Crystal & Symmetry & Theory & Remark & Bulk over shear modulus & Longitudinal sound speed [km/s] & Transverse sound speed [km/s] & Mean sound speed [km/s] & Debye temperature [K] & Minimum lattice thermal conductivity [W/(m K)] \\
\hline
TaMn2FeC & P4/mmm & r²SCAN & metallic, and in good metals electrons carry most of the heat & 1.55 & 6.21 & 3.66 & 4.06 & 540 & 1.5 \\
LaRuRhSi2 & I-4m2 & r²SCAN & metallic, and in good metals electrons carry most of the heat & 1.49 & 5.77 & 3.44 & 3.80 & 434 & 1.0 \\
LaMg11Al & C2/m & r²SCAN & metallic, and in good metals electrons carry most of the heat & 1.28 & 6.10 & 3.77 & 4.16 & 433 & 0.93 \\
Sm3Si2O6Cl5 & C2/m & r²SCAN & - & 1.85 & 4.74 & 2.65 & 2.95 & 322 & 0.75 \\
Mg9InSn2 & P4/mmm & r²SCAN & metallic, and in good metals electrons carry most of the heat & 1.78 & 4.81 & 2.72 & 3.03 & 321 & 0.72 \\
Co3S8 & R-3 & r²SCAN & metallic, and in good metals electrons carry most of the heat & 1.51 & 6.59 & 3.91 & 4.33 & 523 & 1.3 \\
Zr10VBi5 & I422 & r²SCAN & metallic, and in good metals electrons carry most of the heat & 2.07 & 4.36 & 2.36 & 2.64 & 276 & 0.63 \\
Sc2Mn3Fe & Cmcm & r²SCAN & metallic, and in good metals electrons carry most of the heat & 1.28 & 5.39 & 3.34 & 3.68 & 435 & 1.1 \\
ScInIrO6 & P-31c & r²SCAN & - & 2.34 & 6.14 & 3.20 & 3.58 & 468 & 1.3 \\
ZnMnCrS4 & Imma & r²SCAN & metallic, and in good metals electrons carry most of the heat & 2.82 & 5.79 & 2.84 & 3.19 & 362 & 0.92 \\
C10H10N2O3 & P-1 & r2SCAN+rVV10 & - & 2.54 & 4.54 & 2.31 & 2.59 & 379 & 1.2 \\
Rb3VS4 & Pnma & r2SCAN+rVV10 & - & 2.33 & 3.32 & 1.74 & 1.94 & 187 & 0.39 \\